First-principles data

Task: estimate the r2SCAN result for a (321)-oriented PtCoSc4 surface (No. 97).
Answer: surface energy σ 1.46 J/m2

Q: What does r2SCAN give for a (10-11)-oriented WSr3N3 surface (No. 176)?
A: The surface energy σ is 0.84 J/m2.

Q: What does r2SCAN give for a (100)-oriented AlInPd2Ba surface (No. 129) (slab thickness = 9.1 Å)?
A: The surface energy σ is 0.80 J/m2.

Task: estimate the r2SCAN result for a (11-2)-oriented InNb5 surface (No. 12).
Answer: surface energy σ 1.99 J/m2

Q: What does r2SCAN give for the (0001) surface of Cs3Lu3HfO8 (P63/m)?
A: The surface energy σ is 0.23 J/m2.

Q: What does r2SCAN give for the (0001) surface of Hf2Mo3N6 (P63/mcm)?
A: The surface energy σ is 2.05 J/m2.

Q: What does r2SCAN give for a (100)-oriented Al2BAs3 surface (No. 119) (slab thickness = 9.4 Å)?
A: The surface energy σ is 0.80 J/m2.

Task: estimate the r2SCAN+rVV10 result for a (10-12)-oriented YRbTe2 surface (No. 194).
Answer: surface energy σ 0.50 J/m2

Task: estimate the r2SCAN result for a (211)-oriented Ti3Si2 surface (No. 127).
Answer: surface energy σ 2.12 J/m2

Q: What does r2SCAN give for a (21-31)-oriented ReW2C3 surface (No. 155)?
A: The surface energy σ is 4.00 J/m2.

Task: estimate the r2SCAN result for a (101)-oriented MoNb2Ti3 surface (No. 11).
Answer: surface energy σ 2.16 J/m2

Task: estimate the r2SCAN+rVV10 result for a (100)-oriented PdCs8I6 surface (No. 225) (remark: may be polar).
Answer: surface energy σ 0.20 J/m2

Q: What does r2SCAN give for a (10-11)-oriented Ti6CO2 surface (No. 162)?
A: The surface energy σ is 2.13 J/m2.

Q: What does r2SCAN give for a (001)-oriented VYGe surface (No. 129) (slab thickness = 7.6 Å) (remark: doubtful)?
A: The surface energy σ is 0.93 J/m2.

Q: What does r2SCAN give for a (21-31)-oriented InCuDy surface (No. 189)?
A: The surface energy σ is 1.33 J/m2.

Task: estimate the r2SCAN result for a (100)-oriented PdKH surface (No. 63) (slab thickness = 13.6 Å).
Answer: surface energy σ 0.36 J/m2

Q: What does r2SCAN give for a (102)-oriented TlAu2Li surface (No. 51) (remark: perhaps lowered by a distortion)?
A: The surface energy σ is 0.41 J/m2.

Task: estimate the PBEsol result for a (110)-oriented Au4Rh surface (No. 87) (slab thickness = 13.5 Å).
Answer: surface energy σ 1.48 J/m2

Task: estimate the r2SCAN+rVV10 result for a (10-11)-oriented 1T-SiTe2 surface (No. 164) (outermost layer Te, subsurface Si).
Answer: surface energy σ 0.24 J/m2

Task: estimate the r2SCAN result for the (101) surface of Na6(PO4)2·H2O (C2/c) (ending in NaO over Na).
Answer: surface energy σ 0.49 J/m2

Q: What does r2SCAN give for a (100)-oriented cubic V3Si surface?
A: The surface energy σ is 2.51 J/m2.

Q: What does r2SCAN give for a (100)-oriented Ga2Co5Fe surface (No. 139)?
A: The surface energy σ is 1.88 J/m2.

Q: What does r2SCAN give for a (01-11)-oriented La2BaGeSe2 surface (No. 164)?
A: The surface energy σ is 0.70 J/m2.

Task: estimate the PBEsol result for the (110) surface of MgScRhPt (F-43m) (6.7 Å film).
Answer: surface energy σ 1.63 J/m2

Task: estimate the r2SCAN result for the (0001) surface of ZrMn2 (P63/mmc).
Answer: surface energy σ 2.35 J/m2

Task: estimate the PBEsol result for the (210) surface of V2CrFe (Fm-3m) (no spin).
Answer: surface energy σ 3.65 J/m2

Q: What does r2SCAN+rVV10 give for a (210)-oriented PbMgCa surface (No. 62)?
A: The surface energy σ is 0.83 J/m2.

Task: estimate the r2SCAN result for a (110)-oriented Pd2Y2O7 surface (No. 227).
Answer: surface energy σ 2.30 J/m2

Q: What does r2SCAN give for a (10-10)-oriented ScTe surface (No. 194) (outermost layer Te (out of Sc2Te), subsurface 2 Sc (out of Sc2Te) and 2 Te)?
A: The surface energy σ is 0.56 J/m2.

Task: estimate the PBEsol result for the (010) surface of FeCo3Pt (P21/m) (3.6 Å film).
Answer: surface energy σ 2.62 J/m2

Task: estimate the r2SCAN result for the (112) surface of GaAlSb2 (P-4m2).
Answer: surface energy σ 0.61 J/m2

Task: estimate the r2SCAN result for the (01-18) surface of CdGaPS (R3m).
Answer: surface energy σ 0.64 J/m2